Simulation summary

[r²SCAN] tetragonal AlIr2ZrCa in I-4m2, No. 119: Ca-3d N(E_F) per eV per Ca atom = 0.23, Zr-4d N(E_F) per eV per Zr atom = 0.64, Ir-5d N(E_F) per eV per Ir atom = 0.31, Al-3p N(E_F) per eV per Al atom = 0.27
[r²SCAN] tetragonal Pd7LaAs2 in I4/mmm, No. 139: La-5d N(E_F) per eV per La atom = 0.22, La-4f N(E_F) per eV per La atom = 0.020, Pd-4d N(E_F) per eV per Pd atom = 0.28, As-4s N(E_F) per eV per As atom = 0.061, As-4p N(E_F) per eV per As atom = 0.55
[r²SCAN] CaIr2Zn3 in Cmcm: Ca-3d N(E_F) per eV per Ca atom = 0.27, Ir-5d N(E_F) per eV per Ir atom = 0.66, Zn-3d N(E_F) per eV per Zn atom = 0.019
[r²SCAN] orthorhombic PrBC in P2_12_12_1, No. 19: Pr-5d N(E_F) per eV per Pr atom = 0.49, B-2p N(E_F) per eV per B atom = 0.10, C-2p N(E_F) per eV per C atom = 0.11
[r²SCAN] trigonal Al2Au3PdZr2 in P3m1, No. 156: Zr-4d N(E_F) per eV per Zr atom = 1.00, Pd-4d N(E_F) per eV per Pd atom = 0.29, Au-5d N(E_F) per eV per Au atom = 0.14, Al-3p N(E_F) per eV per Al atom = 0.43
[r²SCAN] Ti7WN8 in Fm-3m: Ti-3d N(E_F) per eV per Ti atom = 0.67, W-5d N(E_F) per eV per W atom = 0.82, N-2p N(E_F) per eV per N atom = 0.11
[r²SCAN] Y2Cu15Al2 in R-3m: Y-4d N(E_F) per eV per Y atom = 1.10, Cu-3d N(E_F) per eV per Cu atom = 0.14, Al-3p N(E_F) per eV per Al atom = 0.73
[r²SCAN] monoclinic Ga3Mo4Ta2C3 in C2/c, No. 15: Ta-5d N(E_F) per eV per Ta atom = 0.65, Mo-4d N(E_F) per eV per Mo atom = 1.20, Ga-4s N(E_F) per eV per Ga atom = 0.057, Ga-4p N(E_F) per eV per Ga atom = 0.18, C-2p N(E_F) per eV per C atom = 0.13
[r²SCAN] monoclinic AlMo6Ti2 in C2/m, No. 12: Ti-3d N(E_F) per eV per Ti atom = 0.87, Mo-4d N(E_F) per eV per Mo atom = 0.57, Al-3p N(E_F) per eV per Al atom = 0.28
[r²SCAN] V6RuGe in Pm-3: V-3d N(E_F) per eV per V atom = 0.87, Ru-4d N(E_F) per eV per Ru atom = 0.29, Ge-4s N(E_F) per eV per Ge atom = 0.019, Ge-4p N(E_F) per eV per Ge atom = 0.096
[r²SCAN+rVV10] monoclinic La6SbAs2Se3 in C2/m, No. 12: Se-4p N(E_F) per eV per Se atom = 0.057
[r²SCAN] Ca3Sn13 in Amm2: Ca-3d N(E_F) per eV per Ca atom = 0.26, Sn-5s N(E_F) per eV per Sn atom = 0.069, Sn-5p N(E_F) per eV per Sn atom = 0.34
[r²SCAN] orthorhombic Ni2Sc2Si3 in Cmcm, No. 63: Sc-3d N(E_F) per eV per Sc atom = 0.54, Ni-3d N(E_F) per eV per Ni atom = 0.51, Si-3p N(E_F) per eV per Si atom = 0.22
[r²SCAN] rhombohedral V11Ta2 in R-3m, No. 166: Ta-5d N(E_F) per eV per Ta atom = 0.35, V-3d N(E_F) per eV per V atom = 0.78
[r²SCAN] Ca2Pt5Ge3 in Ibam: Ca-3d N(E_F) per eV per Ca atom = 0.38, Pt-5d N(E_F) per eV per Pt atom = 0.37, Ge-4s N(E_F) per eV per Ge atom = 0.061, Ge-4p N(E_F) per eV per Ge atom = 0.55
[r²SCAN] TiTaMo in Cm: Ti-3d N(E_F) per eV per Ti atom = 1.34, Ta-5d N(E_F) per eV per Ta atom = 0.96, Mo-4d N(E_F) per eV per Mo atom = 0.59
[r²SCAN+rVV10] ScGaTe2 in R-3m: Sc-3d N(E_F) per eV per Sc atom = 0.36, Ga-4s N(E_F) per eV per Ga atom = 0.017, Ga-4p N(E_F) per eV per Ga atom = 0.005, Te-5s N(E_F) per eV per Te atom = 0.002, Te-5p N(E_F) per eV per Te atom = 0.024
[r²SCAN] tetragonal Al2Ta2Hf in P4/mbm, No. 127: Hf-5d N(E_F) per eV per Hf atom = 0.56, Ta-5d N(E_F) per eV per Ta atom = 0.74, Al-3p N(E_F) per eV per Al atom = 0.083
[r²SCAN] cubic CuPdMgGe in F-43m, No. 216: Pd-4d N(E_F) per eV per Pd atom = 0.20, Cu-3d N(E_F) per eV per Cu atom = 0.081, Ge-4s N(E_F) per eV per Ge atom = 0.11, Ge-4p N(E_F) per eV per Ge atom = 0.45
[r²SCAN] monoclinic Ga3CuSr3 in C2/m, No. 12: Sr-4d N(E_F) per eV per Sr atom = 0.55, Cu-3d N(E_F) per eV per Cu atom = 0.12, Ga-4s N(E_F) per eV per Ga atom = 0.033, Ga-4p N(E_F) per eV per Ga atom = 0.81
[r²SCAN] trigonal ordered Sr0.25Ca0.75Zn2 in P3m1, No. 156: Sr-4d N(E_F) per eV per Sr atom = 0.66, Ca-3d N(E_F) per eV per Ca atom = 0.54, Zn-3d N(E_F) per eV per Zn atom = 0.007
[r²SCAN] tetragonal In2Mg2La in P4/nmm, No. 129: La-5d N(E_F) per eV per La atom = 0.66, La-4f N(E_F) per eV per La atom = 0.083, In-5s N(E_F) per eV per In atom = 0.028, In-5p N(E_F) per eV per In atom = 0.43
[r²SCAN] rhombohedral Nb3HfCa3N8 in R-3m, No. 166: Ca-3d N(E_F) per eV per Ca atom = 0.14, Hf-5d N(E_F) per eV per Hf atom = 0.060, Nb-4d N(E_F) per eV per Nb atom = 0.43, N-2p N(E_F) per eV per N atom = 0.071
[r²SCAN+U] trigonal Pu2LiCs3Br9 in P-3m1, No. 164: Pu-6d N(E_F) per eV per Pu atom = 0.021, Pu-5f N(E_F) per eV per Pu atom = 3.08, Br-4p N(E_F) per eV per Br atom = 0.027
[r²SCAN] tetragonal Sn10Y11 in I4/mmm, No. 139: Y-4d N(E_F) per eV per Y atom = 0.86, Sn-5s N(E_F) per eV per Sn atom = 0.018, Sn-5p N(E_F) per eV per Sn atom = 0.21
[r²SCAN] tetragonal PdLiH in P4/mmm, No. 123: Pd-4d N(E_F) per eV per Pd atom = 0.079, H-1s N(E_F) per eV per H atom = 0.048
[r²SCAN] tetragonal Ba2SbO2Se2 in I4/mmm, No. 139: Ba-5d N(E_F) per eV per Ba atom = 0.030, Sb-5s N(E_F) per eV per Sb atom = 0.26, Sb-5p N(E_F) per eV per Sb atom = 0.081, O-2p N(E_F) per eV per O atom = 0.081, Se-4p N(E_F) per eV per Se atom = 0.24
[r²SCAN] orthorhombic Ga3MnMg2 in Cmcm, No. 63: Mn-3d N(E_F) per eV per Mn atom = 0.69, Ga-4s N(E_F) per eV per Ga atom = 0.061, Ga-4p N(E_F) per eV per Ga atom = 0.24
[r²SCAN] hexagonal NbNi2Sb in P6_3/mmc, No. 194: Ni-3d N(E_F) per eV per Ni atom = 0.15, Nb-4d N(E_F) per eV per Nb atom = 0.52, Sb-5s N(E_F) per eV per Sb atom = 0.020, Sb-5p N(E_F) per eV per Sb atom = 0.063
[r²SCAN] tetragonal Ru4SrP3 in P4/mmm, No. 123: Sr-4d N(E_F) per eV per Sr atom = 0.27, Ru-4d N(E_F) per eV per Ru atom = 0.97, P-3p N(E_F) per eV per P atom = 0.18
[r²SCAN] TaNi12Sn3 in P4/mmm: Ta-5d N(E_F) per eV per Ta atom = 0.11, Ni-3d N(E_F) per eV per Ni atom = 0.22, Sn-5s N(E_F) per eV per Sn atom = 0.003, Sn-5p N(E_F) per eV per Sn atom = 0.19
[r²SCAN] SrIrV2O8 in P-3m1: Sr-4d N(E_F) per eV per Sr atom = 0.021, Ir-5d N(E_F) per eV per Ir atom = 2.01, V-3d N(E_F) per eV per V atom = 0.13, O-2p N(E_F) per eV per O atom = 0.18